Computed values

Calculations on Ag₂BaHfS₄ in No. 23 with r2SCAN+rVV10 yield a minimum Hf–S interatomic distance of 2.40 Å, a minimum Ag–S interatomic distance of 2.46 Å and a minimum Ba–S interatomic distance of 3.28 Å.